Calculated properties

Calculations on IrGe (No. 62) with r2SCAN yield a root mean square displacement (RMSD) of Ir along the crystallographic a axis at 298 K of 0.059 Å, an rms vibrational amplitude of Ir in the b direction at 298 K of 0.091 Å, an Ir c-axis RMS displacement at 298 K of 0.069 Å, a root mean square displacement (RMSD) of Ge along the crystallographic a axis at 298 K of 0.077 Å, an rms vibrational amplitude of Ge in the b direction at 298 K of 0.068 Å and a Ge c-axis RMS displacement at 298 K of 0.073 Å. With r2SCAN, we obtain for BaSrLaBiO6 (Pc) a root mean square displacement (RMSD) of La along the crystallographic a axis at 298 K of 0.085 Å, an rms vibrational amplitude of La in the b direction at 298 K of 0.080 Å, a La c-axis RMS displacement at 298 K of 0.082 Å, a root mean square displacement (RMSD) of Bi along the crystallographic a axis at 298 K of 0.064 Å, an rms vibrational amplitude of Bi in the b direction at 298 K of 0.062 Å and a Bi c-axis RMS displacement at 298 K of 0.063 Å. With r2SCAN, we obtain for calcium ruthenium trioxide (No. 63) a root mean square displacement (RMSD) of Ca along the crystallographic a axis at 298 K of 0.065 Å, an rms vibrational amplitude of Ca in the b direction at 298 K of 0.074 Å, a Ca c-axis RMS displacement at 298 K of 0.080 Å, a root mean square displacement (RMSD) of Ru along the crystallographic a axis at 298 K of 0.049 Å, an rms vibrational amplitude of Ru in the b direction at 298 K of 0.054 Å and a Ru c-axis RMS displacement at 298 K of 0.052 Å. Calculations on Pd$_3$S (No. 63) with r2SCAN yield a root mean square displacement (RMSD) of Pd along the crystallographic a axis at 298 K of 0.083 Å, an rms vibrational amplitude of Pd in the b direction at 298 K of 0.081 Å, a Pd c-axis RMS displacement at 298 K of 0.118 Å, a root mean square displacement (RMSD) of S along the crystallographic a axis at 298 K of 0.080 Å, an rms vibrational amplitude of S in the b direction at 298 K of 0.074 Å and a S c-axis RMS displacement at 298 K of 0.090 Å. With r²SCAN+U, we obtain for 6H-perovskite CoBa$_3$Sb$_2$O$_9$ an O c-axis RMS displacement at 298 K of 0.100 Å and a u$_{rms}$ of O perpendicular to c at 298 K of 0.102 Å. With r2SCAN, we obtain for SnSrS$_3$ (No. 63) a root mean square displacement (RMSD) of S along the crystallographic a axis at 298 K of 0.103 Å, an rms vibrational amplitude of S in the b direction at 298 K of 0.096 Å and a S c-axis RMS displacement at 298 K of 0.089 Å. Calculations on λ-neodymium orthoborate with r2SCAN yield a root mean square displacement (RMSD) of Nd along the crystallographic a axis at 298 K of 0.070 Å, an rms vibrational amplitude of Nd in the b direction at 298 K of 0.068 Å, a Nd c-axis RMS displacement at 298 K of 0.068 Å, a root mean square displacement (RMSD) of B along the crystallographic a axis at 298 K of 0.075 Å, an rms vibrational amplitude of B in the b direction at 298 K of 0.069 Å and a B c-axis RMS displacement at 298 K of 0.073 Å. Calculations on marcasite-type ruthenium diarsenide with r2SCAN yield a root mean square displacement (RMSD) of Ru along the crystallographic a axis at 298 K of 0.053 Å, an rms vibrational amplitude of Ru in the b direction at 298 K of 0.051 Å, a Ru c-axis RMS displacement at 298 K of 0.050 Å, a root mean square displacement (RMSD) of As along the crystallographic a axis at 298 K of 0.056 Å, an rms vibrational amplitude of As in the b direction at 298 K of 0.058 Å and an As c-axis RMS displacement at 298 K of 0.063 Å.